First-principles data

Calculations on Al<sub>2</sub>BaGa<sub>2</sub>Sr (space group No. 99) with r2SCAN meta-GGA yield a formation energy relative to the convex hull of 13 meV/atom, an atomisation energy per atom of 3.23 eV atom⁻¹, a density of states at the Fermi level of 0.16 per eV per atom, an unenhanced Sommerfeld coefficient γ of 2.22 mJ/(mol K²) and a theoretical density of 4.37 g/cm³.

Calculations on AlAu<sub>4</sub>Ba<sub>2</sub>Zn<sub>3</sub> (space group No. 115) with r2SCAN meta-GGA yield a formation energy relative to the convex hull of 28 meV/atom, an atomisation energy per atom of 3.14 eV atom⁻¹, a density of states at the Fermi level of 0.44 per eV per atom, an unenhanced Sommerfeld coefficient γ of 10.5 mJ/(mol K²), a theoretical density of 9.41 g/cm³ and an E<sub>form</sub> (SOC) of -0.575 eV atom⁻¹.

With a learned potential, quasi-harmonic to first order, at constant pressure, on a structure that the potential relaxed and DFT didn't, we obtain for CaOs<sub>6</sub>Si<sub>4</sub> (space group No. 187) a MLIP-predicted specific heat at constant pressure at 300 K of 250 J/(mol K).

With PBEsol+DMFT, we obtain for Cu<sub>2</sub>GeV (space group No. 139) (uniaxially strained by -1% along [110]) an electronic specific-heat coefficient γ of 15.636 mJ/(mol K²).

With r2SCAN+rVV10, we obtain for Se<sub>3</sub>Tl (space group No. 41) a formation energy relative to the convex hull of 77 meV/atom, an atomisation energy per atom of 2.72 eV atom⁻¹, a density of states at the Fermi level of 0.60 per eV per atom, an unenhanced Sommerfeld coefficient γ of 5.68 mJ/(mol K²), a theoretical density of 6.53 g/cm³ and an E<sub>form</sub> (SOC) of -0.080 eV atom⁻¹.

With r2SCAN+rVV10, we obtain for CLa<sub>6</sub>N<sub>2</sub> (space group No. 12) a formation energy relative to the convex hull of 11 meV/atom, an atomisation energy per atom of 5.52 eV atom⁻¹, a density of states at the Fermi level of 0.53 per eV per atom, an unenhanced Sommerfeld coefficient γ of 11.34 mJ/(mol K²) and a theoretical density of 6.10 g/cm³.

With r2SCAN meta-GGA, we obtain for Hg<sub>2</sub>Sr (space group No. 74) a formation energy relative to the convex hull of 0.0 meV/atom, an atomisation energy per atom of 1.47 eV atom⁻¹, a density of states at the Fermi level of 0.57 per eV per atom, an unenhanced Sommerfeld coefficient γ of 4.02 mJ/(mol K²), a theoretical density of 9.48 g/cm³ and an E<sub>form</sub> (SOC) of -0.622 eV atom⁻¹.

With r2SCAN meta-GGA, we obtain for Al<sub>3</sub>Hf<sub>3</sub>Ni<sub>2</sub>Pd (space group No. 189) a formation energy relative to the convex hull of 18 meV/atom, an atomisation energy per atom of 5.50 eV atom⁻¹, a density of states at the Fermi level of 0.36 per eV per atom, an unenhanced Sommerfeld coefficient γ of 7.56 mJ/(mol K²), a theoretical density of 9.63 g/cm³ and an E<sub>form</sub> (SOC) of -0.689 eV atom⁻¹.

Calculations on MoRh5Pt2 (space group Pbam) with r2SCAN meta-GGA yield a formation energy relative to the convex hull of 43 meV/atom, an atomisation energy per atom of 5.69 eV atom⁻¹, a density of states at the Fermi level of 1.03 per eV per atom, an unenhanced Sommerfeld coefficient γ of 19.44 mJ/(mol K²), a theoretical density of 14.55 g/cm³ and an E<sub>form</sub> (SOC) of -0.167 eV atom⁻¹.

Calculations on Al<sub>10</sub>Mn (space group No. 227) with r2SCAN meta-GGA yield a formation energy relative to the convex hull of 59 meV/atom, an atomisation energy per atom of 3.58 eV atom⁻¹, a density of states at the Fermi level of 0.32 per eV per atom, an unenhanced Sommerfeld coefficient γ of 8.2 mJ/(mol K²) and a theoretical density of 2.97 g/cm³.

Calculations on AlC<sub>2</sub>LiNb<sub>4</sub> (space group No. 187) (in the unit cell of Nb<sub>4</sub>ZnAlC<sub>2</sub>) with PBEsol+DMFT yield an electronic specific-heat coefficient γ of 12.256 mJ/(mol K²).

Calculations on BaCuP<sub>2</sub> (space group No. 10) with r2SCAN meta-GGA yield a formation energy relative to the convex hull of 103 meV/atom, an atomisation energy per atom of 3.87 eV atom⁻¹, a density of states at the Fermi level of 0.25 per eV per atom, an unenhanced Sommerfeld coefficient γ of 2.32 mJ/(mol K²) and a theoretical density of 4.64 g/cm³.

Calculations on AsNi<sub>4</sub>Sb<sub>3</sub> (space group No. 187) with r2SCAN meta-GGA yield a formation energy relative to the convex hull of 29 meV/atom, an atomisation energy per atom of 3.88 eV atom⁻¹, a density of states at the Fermi level of 0.47 per eV per atom, an unenhanced Sommerfeld coefficient γ of 8.80 mJ/(mol K²), a theoretical density of 8.53 g/cm³ and an E<sub>form</sub> (SOC) of -0.234 eV atom⁻¹.

Calculations on CuHf<sub>2</sub>Pt<sub>2</sub>Zn (space group No. 72) with r2SCAN meta-GGA yield a formation energy relative to the convex hull of 55 meV/atom, an atomisation energy per atom of 5.72 eV atom⁻¹, a density of states at the Fermi level of 0.41 per eV per atom, an unenhanced Sommerfeld coefficient γ of 5.88 mJ/(mol K²), a theoretical density of 14.31 g/cm³ and an E<sub>form</sub> (SOC) of -0.810 eV atom⁻¹.

Calculations on AgGaTi<sub>2</sub> (space group No. 225) (in the unit cell of Sc<sub>2</sub>AgGa) with PBEsol+DMFT yield an electronic specific-heat coefficient γ of 7.540 mJ/(mol K²).

With r2SCAN+U+rVV10, we obtain for Cl<sub>12</sub>Cu<sub>5</sub>Ir (space group No. 12) a formation energy relative to the convex hull of 10 meV/atom, a density of states at the Fermi level of 0.27 per eV per atom, an unenhanced Sommerfeld coefficient γ of 11.7 mJ/(mol K²), a theoretical density of 4.17 g/cm³ and an E<sub>form</sub> (SOC) of -0.728 eV atom⁻¹.

Calculations on C<sub>8</sub>H<sub>18</sub>ClLiN<sub>2</sub>O<sub>4</sub> (space group No. 43) with r2SCAN+rVV10 yield a molar heat capacity at constant volume at 50 K of 78 J/(mol K), a molar heat capacity at constant volume at 100 K of 150 J/(mol K), a molar heat capacity at constant volume at 200 K of 241 J/(mol K), a molar heat capacity at constant volume at 298 K of 309 J/(mol K), a molar heat capacity at constant volume at 600 K of 496 J/(mol K) and a molar heat capacity at constant volume at 1000 K of 636 J/(mol K).

Calculations on Co<sub>3</sub>Ga<sub>8</sub>Rh<sub>2</sub> (space group No. 65) with r2SCAN meta-GGA yield a formation energy relative to the convex hull of 65 meV/atom, an atomisation energy per atom of 3.99 eV atom⁻¹, a density of states at the Fermi level of 0.40 per eV per atom, an unenhanced Sommerfeld coefficient γ of 12.2 mJ/(mol K²) and a theoretical density of 8.29 g/cm³.

With PBEsol+DMFT, we obtain for rocksalt vanadium(IV) carbide (VC) an electronic specific-heat coefficient γ of 3.006 mJ/(mol K²). As measured, it has a Sommerfeld coefficient of 3.14 mJ/(mol K²) (nearly stoichiometric composition).

With r2SCAN meta-GGA, we obtain for As<sub>2</sub>Hf<sub>6</sub>S (space group No. 12) a formation energy relative to the convex hull of 66 meV/atom, an atomisation energy per atom of 6.14 eV atom⁻¹, a density of states at the Fermi level of 0.63 per eV per atom, an unenhanced Sommerfeld coefficient γ of 13.32 mJ/(mol K²), a theoretical density of 12.01 g/cm³ and an E<sub>form</sub> (SOC) of -0.933 eV atom⁻¹.

Calculations on sodium iron trifluoride (NaFeF3) (space group No. 63) with r2SCAN+U yield a vibrational entropy S<sub>vib</sub> at T = 50 K of 8.0 J/(mol K), a vibrational entropy S<sub>vib</sub> at T = 100 K of 33.5 J/(mol K), a vibrational entropy S<sub>vib</sub> at T = 200 K of 87.5 J/(mol K), a vibrational entropy S<sub>vib</sub> at T = 298 K of 129.5 J/(mol K), a vibrational entropy S<sub>vib</sub> at T = 600 K of 211.0 J/(mol K) and a vibrational entropy S<sub>vib</sub> at T = 1000 K of 273.0 J/(mol K).

Calculations on aluminium diboride (AlB2) (space group No. 191) with DFT-LDA yield an average linear thermal expansion coefficient at 300 K of 8.980 ppm/K, a mean Gruneisen parameter ⟨γ⟩ (300 K) of 1.637, a heat capacity at 300 K under constant pressure of 48.12 J/(mol K) and an entropy (298.15 K) of 34.95 J/(mol K). In experiments on it, the heat capacity is 43.64 J/(mol K) (AlB2 type) and the standard entropy is 34.73 J/(mol K) (298.15 K).

Calculations on Ga<sub>3</sub>In<sub>4</sub>Sr (space group No. 123) with r2SCAN meta-GGA yield an atomisation energy per atom of 2.74 eV atom⁻¹, a density of states at the Fermi level of 0.29 per eV per atom, an unenhanced Sommerfeld coefficient γ of 5.44 mJ/(mol K²) and a theoretical density of 6.28 g/cm³.

With r2SCAN meta-GGA, we obtain for GeMn<sub>2</sub>W (space group No. 47) a formation energy relative to the convex hull of 199 meV/atom, an atomisation energy per atom of 4.51 eV atom⁻¹, a density of states at the Fermi level of 0.49 per eV per atom, an unenhanced Sommerfeld coefficient γ of 4.56 mJ/(mol K²), a theoretical density of 10.92 g/cm³ and an E<sub>form</sub> (SOC) of 0.069 eV atom⁻¹.

Calculations on NbRhV (space group No. 74) with r2SCAN meta-GGA yield a formation energy relative to the convex hull of 25 meV/atom, an atomisation energy per atom of 5.87 eV atom⁻¹, a density of states at the Fermi level of 0.95 per eV per atom, an unenhanced Sommerfeld coefficient γ of 6.75 mJ/(mol K²) and a theoretical density of 9.03 g/cm³.

With r2SCAN meta-GGA, we obtain for Cr<sub>5</sub>FeIr<sub>6</sub> (space group No. 71) a formation energy relative to the convex hull of 0.0 meV/atom, an atomisation energy per atom of 5.66 eV atom⁻¹, a density of states at the Fermi level of 0.92 per eV per atom, an unenhanced Sommerfeld coefficient γ of 26.0 mJ/(mol K²), a theoretical density of 15.06 g/cm³ and an E<sub>form</sub> (SOC) of -0.254 eV atom⁻¹.

With r2SCAN meta-GGA, we obtain for CdSiSr (space group No. 194) a formation energy relative to the convex hull of 0.0 meV/atom, an atomisation energy per atom of 2.95 eV atom⁻¹, a density of states at the Fermi level of 0.07 per eV per atom, an unenhanced Sommerfeld coefficient γ of 0.48 mJ/(mol K²) and a theoretical density of 4.76 g/cm³.

With r2SCAN meta-GGA, we obtain for Sc$_{2}$Mg$_{2}$CuAuZn$_{2}$ (space group P$\bar{4}$m2) a formation energy relative to the convex hull of 24 meV/atom, an atomisation energy per atom of 3.13 eV atom⁻¹, a density of states at the Fermi level of 0.49 per eV per atom, an unenhanced Sommerfeld coefficient γ of 9.20 mJ/(mol K²), a theoretical density of 6.36 g/cm³ and an E<sub>form</sub> (SOC) of -0.425 eV atom⁻¹.

With PBEsol+DMFT at 600 K with a fixed double counting, we obtain for Fe<sub>3</sub>Ti<sub>5</sub> (space group No. 71) (double counting: fixed, bands: pbesol, kelvin: 600) a relative DMFT spectral weight of the magnetic ions at the poorer gap edge (taken as 0 for no gap or a gap set by a wide band) of 0.00 % and an electronic heat capacity coefficient by DMFT of 16.88 mJ/(mol K²).

With r2SCAN meta-GGA, we obtain for BaMg<sub>5</sub> (space group No. 216) a formation energy relative to the convex hull of 88 meV/atom, an atomisation energy per atom of 1.75 eV atom⁻¹, a density of states at the Fermi level of 0.63 per eV per atom, an unenhanced Sommerfeld coefficient γ of 8.88 mJ/(mol K²) and a theoretical density of 2.50 g/cm³.

Calculations on HPPd<sub>2</sub>Pu (space group No. 63) with r2SCAN meta-GGA yield a formation energy relative to the convex hull of 42 meV/atom, an atomisation energy per atom of 4.18 eV atom⁻¹, a density of states at the Fermi level of 0.68 per eV per atom, an unenhanced Sommerfeld coefficient γ of 7.95 mJ/(mol K²), a theoretical density of 10.77 g/cm³ and an E<sub>form</sub> (SOC) of -0.735 eV atom⁻¹.

Calculations on La<sub>4</sub>N<sub>10</sub>W<sub>3</sub> (space group No. 139) with r2SCAN meta-GGA yield a formation energy relative to the convex hull of 63 meV/atom, an atomisation energy per atom of 6.38 eV atom⁻¹, a density of states at the Fermi level of 0.18 per eV per atom, an unenhanced Sommerfeld coefficient γ of 7.3 mJ/(mol K²), a theoretical density of 9.06 g/cm³ and an E<sub>form</sub> (SOC) of -1.227 eV atom⁻¹.